[DFT-PBEsol] tetragonal ZnAgCuGeS4 (space group I-4): cell volume (16 atoms) = 311.9 Å³
[DFT (r2SCAN)] AgCu2AsSe4 (space group I-42m): cell volume = 364.2 Å³, number of atoms in the cell = 16
[r²SCAN+rVV10] triclinic AuRb2SbBr6 (space group P1): cell volume (Z = 1) = 351.2 Å³, volume per atom = 35.12 Å³
[DFT-PBEsol] monoclinic ScYLi2Te4 (space group P2/m): cell volume (Z = 1) = 209.6 Å³
[BEEF-vdW] tetragonal Lu2Sr2BaO5Te (space group I4mm): cell volume = 885.9 Å³, number of atoms in the cell = 44
[DFT (r2SCAN)] tetragonal AgPdZr (space group I4mm): cell volume (Z = 2) = 107.8 Å³
[DFT (r2SCAN)] hexagonal Sn2InLa6 (space group P-62m): cell volume = 305.6 Å³, number of formula units Z = 1
[hybrid DFT (HSE06)] trigonal TiMoSiC3 (space group P3m1): cell volume (Z = 1) = 71.53 Å³
[r²SCAN+SOC] rhombohedral Sn6Si3Ge (space group R3m): cell volume (hexagonal axes) = 871.1 Å³, number of atoms in the cell = 30
[r²SCAN+rVV10] orthorhombic NiBi6Sr5O12Br6 (space group Amm2): cell volume = 1220 Å³, number of formula units Z = 2
[AM05] B2 MgY (space group Pm-3m): cell volume = 53.56 Å³, number of atoms in the cell = 2
[DFT (r2SCAN)] Ba2MgN2 (space group I4/mmm): cell volume = 237.7 Å³, number of formula units Z = 2
[DFT (r2SCAN)] cubic AlPtHfLi (space group F-43m): cell volume = 248.0 Å³, number of atoms in the cell = 16
[hybrid DFT (HSE06)] trigonal VTa5 (space group P-3m1): cell volume (Z = 1) = 104.1 Å³, volume per atom = 17.34 Å³
[DFT-PBEsol] orthorhombic CuAgWNb (space group Pmm2): cell volume = 61.17 Å³, number of atoms in the cell = 4, volume per atom = 15.29 Å³
[PET-MAD-S 1.6 (machine-learned potential)] In4NAs2Sb (space group P3m1): cell volume (Z = 1) = 210.6 Å³
[r²SCAN+rVV10] V2SBrCl (space group P-3m1): cell volume (10 atoms) = 202.7 Å³, volume per atom = 20.27 Å³
[PET-MAD-S 1.6 (machine-learned potential)] monoclinic In2CsFrS4 (space group C2): cell volume (16 atoms) = 569.8 Å³
[PET-OMat-S (machine-learned potential)] cubic Ag3Pt (space group Pm-3m): cell volume = 68.12 Å³, number of formula units Z = 1, volume per atom = 17.03 Å³
[DFT (r2SCAN)] hexagonal GaYO3 (space group P6_3/mmc): cell volume = 123.6 Å³, number of formula units Z = 2
[PET-OMAD-S+D3(BJ) (machine-learned potential)] InGa3Te4 (space group P3m1): cell volume = 231.8 Å³, number of atoms in the cell = 8, volume per atom = 28.98 Å³
[r²SCAN+rVV10] C14H12CuN6NiO2 (space group C2/c): cell volume = 1467 Å³, number of formula units Z = 4
[DFT (r2SCAN)] orthorhombic Nb2TiUO10 (space group Fddd): cell volume = 1527 Å³, number of atoms in the cell = 112, volume per atom = 13.63 Å³
[DFT (LDA)] tetragonal Mn2GeIn (space group P4/mmm): cell volume = 54.42 Å³, number of atoms in the cell = 4